Computed values

the rhodium gallium germanide RhGa2Ge (No. 63) was studied in r2SCAN meta-GGA (remark: metallic, and in good metals electrons carry most of the heat), where its K/G equals 3.04, its P-wave velocity VP equals 4.48 km/s, its transverse speed of sound equals 2.14 km/s, its Debye sound velocity vD equals 2.41 km/s, its Debye temp. equals 284 K and its κph,min equals 0.77 W/(m·K).

ordered Mg0.5Cd0.5S (No. 160) was studied in r2SCAN meta-GGA, where its K/G equals 3.17, its P-wave velocity VP equals 4.95 km/s, its transverse speed of sound equals 2.33 km/s, its Debye sound velocity vD equals 2.62 km/s, its Debye temp. equals 271 K and its κph,min equals 0.64 W/(m·K).

Within r2SCAN meta-GGA, the Y-Ag-Au-Al compound YAgAu2Al2 (No. 164) (remark: metallic, and in good metals electrons carry most of the heat) is found to have a K/G of 2.32, a P-wave velocity VP of 4.13 km/s, a transverse speed of sound of 2.16 km/s, a Debye sound velocity vD of 2.42 km/s, a Debye temp. of 270 K and a κph,min of 0.66 W/(m·K).

Within r2SCAN meta-GGA, the yttrium carbide Y2C (No. 227) (remark: metallic, and in good metals electrons carry most of the heat) is found to have a K/G of 1.77, a P-wave velocity VP of 5.04 km/s, a transverse speed of sound of 2.86 km/s, a Debye sound velocity vD of 3.18 km/s, a Debye temp. of 333 K and a κph,min of 0.74 W/(m·K).

the tantalum aluminum boride Ta4AlB (No. 124) was studied in r2SCAN meta-GGA (remark: metallic, and in good metals electrons carry most of the heat), where its K/G equals 1.59, its P-wave velocity VP equals 5.36 km/s, its transverse speed of sound equals 3.14 km/s, its Debye sound velocity vD equals 3.48 km/s, its Debye temp. equals 417 K and its κph,min equals 1.1 W/(m·K).

ordered SrIn0.2Ga0.8 (No. 123) was studied in r2SCAN meta-GGA (remark: metallic, and in good metals electrons carry most of the heat), where its K/G equals 1.13, its P-wave velocity VP equals 3.70 km/s, its transverse speed of sound equals 2.35 km/s, its Debye sound velocity vD equals 2.59 km/s, its Debye temp. equals 247 K and its κph,min equals 0.48 W/(m·K).

the Ti-Mn-Cu compound Ti6MnCu (No. 139) was studied in r2SCAN meta-GGA (remark: metallic, and in good metals electrons carry most of the heat), where its K/G equals 2.00, its P-wave velocity VP equals 5.96 km/s, its transverse speed of sound equals 3.26 km/s, its Debye sound velocity vD equals 3.64 km/s, its Debye temp. equals 435 K and its κph,min equals 1.1 W/(m·K).

Mg3Si4O10(OH)2 (P-1) was studied in r²SCAN+rVV10, where its K/G equals 1.67, its P-wave velocity VP equals 6.07 km/s, its transverse speed of sound equals 3.50 km/s, its Debye sound velocity vD equals 3.89 km/s, its Debye temp. equals 527 K and its κph,min equals 1.5 W/(m·K).

Ti2NiIr2AgAl2 (P-4m2) was studied in r2SCAN meta-GGA (remark: metallic, and in good metals electrons carry most of the heat), where its K/G equals 2.95, its P-wave velocity VP equals 5.30 km/s, its transverse speed of sound equals 2.56 km/s, its Debye sound velocity vD equals 2.88 km/s, its Debye temp. equals 353 K and its κph,min equals 0.98 W/(m·K).

Within r2SCAN meta-GGA, Y2ScPd (P4/mmm) (remark: metallic, and in good metals electrons carry most of the heat) is found to have a K/G of 2.00, a P-wave velocity VP of 4.39 km/s, a transverse speed of sound of 2.40 km/s, a Debye sound velocity vD of 2.68 km/s, a Debye temp. of 271 K and a κph,min of 0.59 W/(m·K).

the titanium iron sulfide Ti6FeS2 (No. 189) was studied in r2SCAN meta-GGA (remark: metallic, and in good metals electrons carry most of the heat), where its K/G equals 1.74, its P-wave velocity VP equals 7.04 km/s, its transverse speed of sound equals 4.02 km/s, its Debye sound velocity vD equals 4.46 km/s, its Debye temp. equals 546 K and its κph,min equals 1.4 W/(m·K).

Within r2SCAN meta-GGA, the rhodium gold silicide Rh2AuSi4 (No. 166) (remark: metallic, and in good metals electrons carry most of the heat) is found to have a K/G of 4.90, a P-wave velocity VP of 5.11 km/s, a transverse speed of sound of 2.05 km/s, a Debye sound velocity vD of 2.32 km/s, a Debye temp. of 276 K and a κph,min of 0.82 W/(m·K).

the Ca-Cu-Sn compound CaCuSn4 (No. 63) was studied in r2SCAN meta-GGA (remark: metallic, and in good metals electrons carry most of the heat), where its K/G equals 3.13, its P-wave velocity VP equals 3.47 km/s, its transverse speed of sound equals 1.64 km/s, its Debye sound velocity vD equals 1.85 km/s, its Debye temp. equals 188 K and its κph,min equals 0.44 W/(m·K).

the Ba-Pt-Cu-Ga compound Ba2PtCu6Ga (No. 166) was studied in r2SCAN meta-GGA (remark: metallic, and in good metals electrons carry most of the heat), where its K/G equals 3.59, its P-wave velocity VP equals 3.64 km/s, its transverse speed of sound equals 1.64 km/s, its Debye sound velocity vD equals 1.85 km/s, its Debye temp. equals 203 K and its κph,min equals 0.53 W/(m·K).

Within r2SCAN meta-GGA, the Ta-Fe-Zn compound TaFe4Zn (No. 216) (remark: metallic, and in good metals electrons carry most of the heat) is found to have a K/G of 1.84, a P-wave velocity VP of 5.48 km/s, a transverse speed of sound of 3.07 km/s, a Debye sound velocity vD of 3.42 km/s, a Debye temp. of 436 K and a κph,min of 1.2 W/(m·K).

the scandium gallium chromium oxide ScGaCr2O6 (No. 146) was studied in r²SCAN+U, where its K/G equals 2.09, its P-wave velocity VP equals 8.40 km/s, its transverse speed of sound equals 4.54 km/s, its Debye sound velocity vD equals 5.06 km/s, its Debye temp. equals 696 K and its κph,min equals 2.1 W/(m·K).

the barium strontium palladium silicide BaSrPd4Si2 (No. 187) was studied in r2SCAN meta-GGA (remark: metallic, and in good metals electrons carry most of the heat), where its K/G equals 3.22, its P-wave velocity VP equals 3.96 km/s, its transverse speed of sound equals 1.86 km/s, its Debye sound velocity vD equals 2.09 km/s, its Debye temp. equals 222 K and its κph,min equals 0.55 W/(m·K).

Pt9In2Sb (P4/mmm) was studied in r2SCAN meta-GGA (remark: metallic, and in good metals electrons carry most of the heat), where its K/G equals 3.38, its P-wave velocity VP equals 4.12 km/s, its transverse speed of sound equals 1.90 km/s, its Debye sound velocity vD equals 2.14 km/s, its Debye temp. equals 251 K and its κph,min equals 0.68 W/(m·K).

CaFe2AsP (I4mm) was studied in r2SCAN meta-GGA (remark: metallic, and in good metals electrons carry most of the heat), where its K/G equals 1.94, its P-wave velocity VP equals 4.58 km/s, its transverse speed of sound equals 2.53 km/s, its Debye sound velocity vD equals 2.82 km/s, its Debye temp. equals 324 K and its κph,min equals 0.80 W/(m·K).

Al2Ir2CoFeHf2 (No. 115) was studied in r2SCAN meta-GGA (remark: metallic, and in good metals electrons carry most of the heat), where its K/G equals 1.85, its P-wave velocity VP equals 5.25 km/s, its transverse speed of sound equals 2.94 km/s, its Debye sound velocity vD equals 3.27 km/s, its Debye temp. equals 398 K and its κph,min equals 1.0 W/(m·K).

Within r2SCAN meta-GGA, the V-Cr-Pd compound VCr3Pd12 (No. 123) (remark: metallic, and in good metals electrons carry most of the heat) is found to have a K/G of 2.71, a P-wave velocity VP of 4.94 km/s, a transverse speed of sound of 2.46 km/s, a Debye sound velocity vD of 2.76 km/s, a Debye temp. of 335 K and a κph,min of 0.91 W/(m·K).

Within r2SCAN meta-GGA, the Sc-W-Fe compound Sc2WFe3 (No. 194) (remark: metallic, and in good metals electrons carry most of the heat) is found to have a K/G of 2.45, a P-wave velocity VP of 4.87 km/s, a transverse speed of sound of 2.51 km/s, a Debye sound velocity vD of 2.81 km/s, a Debye temp. of 336 K and a κph,min of 0.89 W/(m·K).

Within r2SCAN meta-GGA, BiAlP2O8 (No. 12) is found to have a K/G of 1.56, a P-wave velocity VP of 6.32 km/s, a transverse speed of sound of 3.71 km/s, a Debye sound velocity vD of 4.11 km/s, a Debye temp. of 540 K and a κph,min of 1.5 W/(m·K).

double perovskite YNaCs2F6 was studied in r2SCAN meta-GGA, where its K/G equals 1.83, its P-wave velocity VP equals 3.86 km/s, its transverse speed of sound equals 2.17 km/s, its Debye sound velocity vD equals 2.41 km/s, its Debye temp. equals 272 K and its κph,min equals 0.65 W/(m·K).

the calcium iron vanadium oxide Ca2FeVO6 (No. 14) was studied in r²SCAN+U, where its K/G equals 1.87, its P-wave velocity VP equals 8.51 km/s, its transverse speed of sound equals 4.76 km/s, its Debye sound velocity vD equals 5.30 km/s, its Debye temp. equals 712 K and its κph,min equals 2.0 W/(m·K).

Within r2SCAN meta-GGA, the Y-Zn-Al compound Y2ZnAl2 (No. 12) (remark: metallic, and in good metals electrons carry most of the heat) is found to have a K/G of 1.39, a P-wave velocity VP of 5.66 km/s, a transverse speed of sound of 3.43 km/s, a Debye sound velocity vD of 3.79 km/s, a Debye temp. of 401 K and a κph,min of 0.88 W/(m·K).

Within r2SCAN meta-GGA, the cobalt silicide Co3Si (No. 63) (remark: metallic, and in good metals electrons carry most of the heat) is found to have a K/G of 2.06, a P-wave velocity VP of 6.79 km/s, a transverse speed of sound of 3.68 km/s, a Debye sound velocity vD of 4.11 km/s, a Debye temp. of 559 K and a κph,min of 1.6 W/(m·K).

Within r2SCAN meta-GGA, the La-Au-Zn compound La3Au2Zn4 (No. 12) (remark: metallic, and in good metals electrons carry most of the heat) is found to have a K/G of 3.74, a P-wave velocity VP of 3.26 km/s, a transverse speed of sound of 1.45 km/s, a Debye sound velocity vD of 1.64 km/s, a Debye temp. of 171 K and a κph,min of 0.42 W/(m·K).

Within r2SCAN meta-GGA, CoSbS2 (No. 166) (remark: metallic, and in good metals electrons carry most of the heat) is found to have a K/G of 3.17, a P-wave velocity VP of 5.00 km/s, a transverse speed of sound of 2.36 km/s, a Debye sound velocity vD of 2.65 km/s, a Debye temp. of 296 K and a κph,min of 0.76 W/(m·K).

Within r2SCAN meta-GGA, the Nb-Fe-Al compound NbFeAl (No. 74) (remark: metallic, and in good metals electrons carry most of the heat) is found to have a K/G of 1.50, a P-wave velocity VP of 6.77 km/s, a transverse speed of sound of 4.02 km/s, a Debye sound velocity vD of 4.45 km/s, a Debye temp. of 543 K and a κph,min of 1.4 W/(m·K).

La3AsP2 (I4/mmm) was studied in r²SCAN+rVV10 (remark: metallic, and in good metals electrons carry most of the heat), where its K/G equals 1.60, its P-wave velocity VP equals 5.06 km/s, its transverse speed of sound equals 2.95 km/s, its Debye sound velocity vD equals 3.27 km/s, its Debye temp. equals 320 K and its κph,min equals 0.66 W/(m·K).

Cd3TeSe2 (No. 43) was studied in r²SCAN+rVV10, where its K/G equals 3.52, its P-wave velocity VP equals 3.48 km/s, its transverse speed of sound equals 1.58 km/s, its Debye sound velocity vD equals 1.78 km/s, its Debye temp. equals 170 K and its κph,min equals 0.38 W/(m·K).